Q: What does r2SCAN+rVV10 give for C24H20BNa in I-42m, No. 121?
A: The nearest neighbours (C–H) is 1.08 Å, the nearest neighbours (C–C) is 1.39 Å, the nearest neighbours (B–C) is 1.64 Å and the nearest neighbours (Na–C) is 2.86 Å.

Q: What does r2SCAN meta-GGA give for HgP2 in Pna2_1, No. 33 (600 K)?
A: The lattice thermal conductivity is 0.87 W/(m K), the isotopically pure lattice thermal conductivity is 0.87 W/(m K), the lattice thermal conductivity in 100 nm grains is 0.62 W/(m K), the lattice thermal diffusivity is 0.50 mm²/s, the isochoric heat capacity is 1.74 MJ/(m³ K) and the heat capacity weighted anharmonic linewidth percent of frequency is 5.1.

Task: estimate the r2SCAN meta-GGA result for Cd2Hg2ZnS5 in I-4m2 (-1.5% biaxial strain in the (001) plane, other dimensions held).
Answer: lowest optical phonon at the zone centre (negative if imaginary) 20.93 cm⁻¹

Q: What does r2SCAN + spin-orbit coupling give for electron transport in BaAuSb in P6_3/mmc, No. 194 (remark: The undoped crystal's own electrons and holes change the coefficient by 10 μV/K or more up to 10¹⁹ per cm³ at 300 K, up to 10²⁰ at 600 K and up to 10²⁰ at 900 K, and the second set's often at heavier doping and lower temperature too. Those values, of which some even have their sign reversed, hang on the overlap, and on giving electrons and holes the same relaxation time. r2SCAN can close a real gap)?
A: The Seebeck coefficient at 600 K (doping 1e+18 per cm³) is -8 μV/K, the Seebeck coefficient at 600 K (doping 1e+19 per cm³) is -13 μV/K, the Seebeck coefficient at 600 K (doping 1e+20 per cm³) is -60 μV/K and the Seebeck coefficient at 600 K (doping 1e+21 per cm³) is -61 μV/K.

Task: estimate the r2SCAN+rVV10 result for alpha-Hg3S2Cl2 in I2_13, No. 199.
Answer: nearest neighbours (Hg–S) 2.42 Å and nearest neighbours (Hg–Cl) 2.87 Å

Task: estimate the HSE06 hybrid DFT result for (NH4)2Mn(H2P2O7)2·2H2O in P-1, No. 2.
Answer: sizes of the largest moments within atomic spheres (Mn) 4.28 μB

Task: estimate the r2SCAN meta-GGA result for Ti4AlGe6Si in I-4m2, No. 119.
Answer: states at the Fermi level 0.22 per eV per atom

Task: estimate the r2SCAN meta-GGA result for the 193Ir nuclear gamma resonance (NGR) spectrum of IrCuIn4 in I4/mcm, No. 140.
Answer: isomer shift against Ir metal (Ir) -0.72 mm/s

Task: estimate the r2SCAN meta-GGA result for W on Hf's site next to a vacancy of Hf in HfZrO4 in Pc (an ordered alloy) (remark: W_Hf–v_Hf(-4) may not be converged; W_Hf–v_Hf can rearrange into a lower defect; v_Hf can rearrange into a lower defect; a level of W_Hf–v_Hf may be missing).
Answer: binding energy (positive if they attract) (W_Hf(0) + v_Hf(-4) → W_Hf–v_Hf(-4)) 0.06 eV

Task: estimate the r2SCAN meta-GGA result for YHf2Cu2 in I4/mmm, No. 139.
Answer: volume 19.3 Å³ per atom

Task: estimate the HSE06 hybrid DFT result for Ni7Ir in P4/mmm, No. 123 (remark: doubtful: it includes the strain energy of another functional's geometry).
Answer: energy of formation 0.05 eV per atom

Q: What does r2SCAN meta-GGA give for Ba4Zn2In in R-3m, No. 166?
A: The magnetisation is 0.025 T and the spin polarisation at Fermi level is 31 %.

Task: estimate the HSE06 hybrid DFT result for GdAuOSe in Cmme, No. 67.
Answer: computed least direct gap 1.44 eV and computed band gap with spin-orbit coupling 1.22 eV

Task: estimate the r2SCAN's bands fitted to HSE06's (with spin-orbit coupling) result for MgZn4Se5 in P3m1.
Answer: band gap of the bands used, in HSE06 with spin-orbit coupling 2.32 eV

Task: estimate the r2SCAN meta-GGA result for Cu6AgSn in P-6m2, No. 187.
Answer: nearest neighbours (Cu–Cu) 2.54 Å, nearest neighbours (Cu–Ag) 2.68 Å and nearest neighbours (Cu–Sn) 2.68 Å

Task: estimate the BEEF-vdW result for the (101) facet of La6Sn3O2 in I4/mmm, No. 139 (slab thickness = 9.5 Å).
Answer: work function 2.55 eV